| formula | symmetry | functional | remark | result |
|---|---|---|---|---|
| Sr2Cu2ZnO2Se2 | I4/mmm | r²SCAN + spin-orbit coupling | The undoped crystal's own electrons and holes change the coefficient by 10 μV/K or more up to 10¹⁸ per cm³ at 900 K, and the second set's often at heavier doping and lower temperature too. Those values hang on the gap, and on giving electrons and holes the same relaxation time. r2SCAN usually makes a gap too narrow. HSE06 gives these bands a gap of 1.86 eV | undoped Seebeck coefficient (600 K) -689 μV/K; undoped Seebeck coefficient (900 K) -454 μV/K |
| YNi3AlB | P6/mmm | DFT-r2SCAN | - | formation energy -0.6 eV per atom |